Calculated properties

Calculations on YSc2Se3 [Immm] with r²SCAN yield a principal component of the electric field gradient at the yttrium site of -2.76 ×10²¹ V/m², an yttrium electric field gradient (EFG) asymmetry parameter of 0.05, a principal component of the electric field gradient at the scandium site of 0.57 ×10²¹ V/m², a scandium electric field gradient (EFG) asymmetry parameter of 0.09, a Sc NQCC (absolute value) of 3.03 MHz and a highest Sc NQR frequency of 0.649 MHz.